Calculated properties

1. AgInF4 (space group P21/c), electron carriers: HSE06 with spin–orbit coupling Seebeck coefficient α for a doping density of 1e+18/cm³ at 600 K -488 uV/K, Seebeck coefficient α for a doping density of 1e+19/cm³ at 600 K -292 uV/K, Seebeck coefficient α for a doping density of 1e+20/cm³ at 600 K -119 uV/K
2. RhRu on a-Al2O3: r2SCAN meta-GGA (remark: a learned potential made the glass; this method failed a lab check: effective work function on HfO₂) eWF 4.548 eV
3. CrO(SeO4) (space group P-1): r2SCAN meta-GGA d_NN(Se–O) 1.64 Å, d_NN(Cr–O) 1.72 Å
4. Li2TlI2Br (space group P-4m2): r²SCAN+rVV10 ab-plane effective electron mass 0.43 m0, electron effective mass m_e* along the c direction 0.80 m0
5. TiMoCo6 (space group P4/mmm), at the lattice parameters of TiMoRu6: PBEsol+SOC (remark: doubtful) density of states N(E) averaged over approximately E_F ± 0.2 eV 1.090 states/eV per atom, maximum local spin moment 1.043 μB, max. abs. orbital moment on a single atom 0.070 μB
6. Ba2Mg2P3 (space group C2/m), electron carriers: r²SCAN with spin–orbit coupling (remark: The undoped crystal's own electrons and holes change the coefficient by 10 μV/K or more up to 10¹⁸ per cm³ at 600 K and up to 10¹⁹ at 900 K, and the second set's often at heavier doping and lower temperature too. Those values hang on the gap, and on giving electrons and holes the same relaxation time. r2SCAN usually makes a gap too narrow. HSE06 gives these bands a gap of 0.94 eV) Seebeck coefficient α for a doping density of 1e+18/cm³ at 900 K -169 uV/K, Seebeck coefficient α for a doping density of 1e+19/cm³ at 900 K -335 uV/K, Seebeck coefficient α for a doping density of 1e+20/cm³ at 900 K -237 uV/K, Seebeck coefficient α for a doping density of 1e+21/cm³ at 900 K -68 uV/K
7. Zr2Ni9Cu (space group P4/mmm): r2SCAN meta-GGA V/N 12.1 Å3/atom
8. NaCu(CO3)2 (space group R-3): r2SCAN meta-GGA V/N 10.1 Å3/atom
9. K2Tl2CdF6 (space group C2/m): r2SCAN meta-GGA hole effective mass at 3° from the normal to the bc plane 1.2 m0, hole effective mass along the b axis 1.9 m0, hole effective mass at 3 degrees from the crystallographic c direction 10 m0
10. C6H8MnO4 (space group C2/c): r²SCAN+rVV10 stiffness matrix element C46 4.8 GPa
11. ThGeO4 (space group I41/a), electrons: HSE06 with spin–orbit coupling maximum S²σ/τ at room temperature for abs(S) ≥ 100 μV/K 2.8 ×10¹⁰ W/(m K² s)
12. perovskite BaSnO3: r2SCAN meta-GGA density 7.16 g/cm^3, energy relative to the most stable decomposition products -36 meV atom⁻¹, cohesive energy per atom 5.23 eV/atom; vs experimental value: density 7.24 g/cm³ (cubic, 298 K)
13. Pnma CaTiO3(010)/Fm-3m LiBr(100) stack: r²SCAN+rVV10 work of separation 1.05 J/m2, shortest nearest-neighbour distance across the interface 1.96 Å, interface dipole potential -2.67 eV
14. ordered Hf0.5Ti0.5Al (space group P4/mmm): SevenNet-0 (machine-learned potential) lowest zone-center optical phonon frequency (negative if imaginary) 143.7 cm^-1
15. ScAu5 (space group C2/m): r2SCAN meta-GGA N_3d(E_F) of Sc in states/(eV·Sc atom) 0.73, N_5d(E_F) of Au in states/(eV·Au atom) 0.091
16. CuTi2As3 (space group P-4m2), on the lattice of CuHf2As3: DFT (PBEsol) (remark: without LO-TO splitting) ω_max(Γ) 242 cm^-1